- As4Hf3NiPd3 (Pm): r2SCAN ΔE_f -0.82 eV atom⁻¹
- LaRuGa3 (I4mm): PET-OMat-S (machine-learned potential) second-order elastic constant C44 13.54 GPa, Poisson's ratio (Voigt–Reuss–Hill average) 0.407, longitudinal sound speed in the polycrystalline material 3.529 km s⁻¹, S-wave velocity of the polycrystalline material 1.397 km s⁻¹, Debye temperature from elastic constants 172.7 K
- SrLa2SnO6 (R3): PBEsol shear modulus (VRH average) 44.12 GPa, VRH-averaged elastic modulus E 116.0 GPa, second-order elastic constant C11 209.2 GPa, second-order elastic constant C12 114.1 GPa, second-order elastic constant C13 69.95 GPa
- Mg2O4Ti (Imma): PBEsol cell volume per atom 10.7 Å3/atom
- NbS3-HP (P21/m): r2SCAN+rVV10 rms atomic displacement of niobium per Cartesian direction at 298 K 0.073 Å, rms atomic displacement of sulfur per Cartesian direction at 298 K 0.086 Å
- Ba2FeO5Sc (P21/m): r2SCAN+U mean Bader charge on barium atoms 1.55 e, mean Bader charge on iron atoms 1.70 e, mean Bader charge on scandium atoms 2.08 e, mean Bader charge on oxygen atoms -1.38 e
- ilmenite MgO3Ti, under uniaxial strain of -1.2% in the [1-100] direction: AM05 strain-induced change in total energy 1.159 meV per atom, σ_uniaxial (tensile > 0) -3.015 GPa
- BaPdMoO6 (P312), at 300 K: r2SCAN lattice thermal conductivity κ_L of an individual 100 nm crystallite along the a axis 3.3 W/(m·K), b-axis lattice thermal conductivity of a single 100 nm grain 3.3 W/(m·K), κ_L along c in a single 100 nm grain 1.7 W/(m·K)
- Ba2SnSe3F2 (Pnma): HSE06 calculated energy band gap 2.78 eV [experimental value: Ba2SnSe3F2 (orthorhombic): band gap 2.49 eV]
- Rb2KIrF6 (C2/m): HSE06 calculated energy band gap 4.78 eV
- AuPt2Sc (I-4m2): r2SCAN ρλ figure of merit along the worst transport axis 29.8 ×10⁻¹⁶ Ω m²
- Al2Ca2O7Si (Cc): an estimate of Ce³⁺'s light (r2SCAN+U ΔSCF and a learned potential's force constants, scaled to measurement) (remark: in a strongly distorted host) estimated Ce³⁺ 5d→4f emission energy 3.41 eV